Within hybrid DFT (HSE06), KAlO2 (potassium metaaluminate) (I-42d) is found to have a net moment of 0.00 μB/formula unit.
Within DFT (r2SCAN), AgAlSeS (Cc) is found to have a magnetic moment per formula unit of 0.00 μB.
MoAlB MAB phase (Cmcm) was studied in DFT (r2SCAN), where its magnetic moment equals 0.00 μB per formula unit.
Within DFT (r2SCAN), KLaSiO4 (P2_1/c) is found to have a net moment of 0.00 μB/formula unit.
V3O3(PO4) (R3m) was studied in r2SCAN+U, where its magnetic moment equals 6.00 μB per formula unit.
Y2Mn5Fe6Co6 (R-3m) was studied in DFT (PBE) (remark: another spin order may be lower), where its net magnetic moment equals 16.55 μB/formula unit.
CsNiF3 (Pm-3m) was studied in DFT (LDA) (remark: not the ground state), where its total magnetic moment equals 2.0 μB per formula unit.
LiCoO2 (lithium cobaltate) (P4/mmm) was studied in DFT (PBE) (remark: another spin order may be lower), where its magnetic moment equals 2.33 μB/formula unit.
CsAgMgTe2 (I-4m2) was studied in r2SCAN+rVV10, where its magnetic moment equals 0.00 μB/formula unit.
Within r2SCAN+rVV10, PaSe2S (P21/m) is found to have a magnetic moment per formula unit of 0.27 μB.
Within r2SCAN+rVV10, KCa4Hg2TlC16 (P-3m1) is found to have a magnetic moment of 0.00 μB per formula unit.
CsTaB2O6 (Amm2) was studied in DFT (PBEsol), where its total magnetic moment equals 0.00 μB per formula unit.
Within PBE+U, KCdNiF6 (Imma) is found to have a magnetic moment of 0.00 μB/formula unit.
KCuF4 (P2_1/c) was studied in DFT (r2SCAN), where its magnetic moment per formula unit equals 0.00 μB.
Within r2SCAN+rVV10, NaMgSb (P4/nmm) is found to have a net magnetic moment of 0.00 μB per formula unit.
Within PBE+D3(BJ), V2S3Te (P3m1) (remark: another spin order may be lower) is found to have a total spin moment per formula unit of 1.52 μB.
Rh3Sn2Si (P1) was studied in DFT (r2SCAN), where its magnetic moment equals 0.00 μB per formula unit.
La6Co13Bi (I4/mcm) was studied in DFT (r2SCAN), where its magnetic moment equals 20.27 μB per formula unit.
Within DFT (PBEsol), DyNiSb (F-43m) (remark: other calculations of this phase find no net moment) is found to have a net magnetic moment of 4.94 μB per formula unit.
Within SCAN, FeCoNi2 (P4/mmm) is found to have a magnetic moment per formula unit of 5.90 μB.
Within DFT (LDA), TiCl2I (Cmcm) (remark: doubtful: the cell's symmetry or starting geometry may have kept it from a lower structure) is found to have a total spin moment per formula unit of 0.13 μB.
KAgS (P4/nmm) was studied in rev-vdW-DF2, where its net moment equals 0.00 μB/formula unit.
Within PBE0, Ni6V2O9 (P-31c) is found to have a net moment per formula unit of 0.00 μB.
Within DFT (r2SCAN), VSbO4 (vanadium antimonate) (C2/c) is found to have a total spin moment per formula unit of 0.00 μB.
RaSrMnWO6 (F-43m) was studied in r2SCAN+U, where its total magnetic moment per formula unit equals 0.00 μB.
Ga2Sn2O5 (P2_1/c) was studied in r2SCAN+rVV10, where its magnetic moment per formula unit equals 0.00 μB.
CoSn (Pm-3m) was studied in DFT (PBEsol) (remark: another spin order may be lower), where its total spin moment equals 0.62 μB/formula unit.
MnF6 (R-3) was studied in PBEsol+SOC (remark: another spin order may be lower), where its net magnetic moment equals 1.00 μB/formula unit.
Within DFT (r2SCAN), HoPd2Si2 (I4/mmm) (remark: other calculations of this phase find no net moment) is found to have a M_tot of 3.93 μB per formula unit.
Heusler Ni2ZrGa was studied in DFT (PBE), where its magnetic moment equals 0.00 μB/formula unit.
Within r2SCAN+rVV10, Na2MgSnTe4 (I-42m) is found to have a total magnetic moment of 0.00 μB per formula unit.
Within DFT (r2SCAN), Ba4Al6O12(O2) (I-42m) is found to have a M_tot of 0.00 μB per formula unit.